First-principles data

Crystal, Space group, Functional, Remark, Result
AlFeGaO6Rh, P3m1, HSE06, -, maximum local magnetic moment 3.71 μB; magnetization 0.00 T; ferromagnetic stabilization energy relative to the lowest competing magnetic order -316 meV per magnetic atom
C4TaUZr2, R3m, r²SCAN, -, maximum local magnetic moment 1.18 μB; magnetization 0.16 T; magnitude of the spin polarisation of the Fermi-level density of states 53 %; ferromagnetic stabilization energy relative to the lowest competing magnetic order 6 meV per magnetic atom
AlCs8O4, Ibam, r²SCAN, -, maximum local magnetic moment 0.02 μB; magnetization 0.01 T; magnitude of the spin polarisation of the Fermi-level density of states 22 %
CrGa2S4, C2/m, r2SCAN+rVV10, the magnetic order is undecided, maximum local magnetic moment 3.27 μB; magnetization 0.00 T